| Compound | Case | Method | Remark | Result |
|---|---|---|---|---|
| Cl in an interstitial site at the interface between HfSi$_{2}$(010) and the Si(001) substrate | impurity sheet density 1.69×10¹⁴ cm⁻² | HSE06 hybrid DFT | another sort of site lies lower; the contact is strongly strained; a lone dopant may differ; an idealized interface; the same calculation in r2SCAN failed its lab check | segregation energy (from the interior of Si) -2.81 eV; segregation energy (from the interior of HfSi2) -1.86 eV; partition energy (inside HfSi2 less inside Si) -0.95 eV |
| Sn in place of Si at the interface of CoSi2(001) on Si(001), with half a plane of Co | 1.69×10¹⁴ per cm² | r2SCAN meta-GGA | the contact is strongly strained; an idealized interface; this method failed its lab check | segregation energy (from the interior of Si) -0.33 eV; segregation energy (from the interior of CoSi2) -1.23 eV; partition energy (inside CoSi2 less inside Si) 0.90 eV |